Computed values

crystal; symmetry; method; remark; Fe2AlB2–Fe2GaB2 mixing energy (Cmmm endmembers as reference) [meV atom⁻¹]
GaAlFe4B4; C2/m; DFT-LDA; doubtful: it includes the strain energy of another functional's geometry; -2.339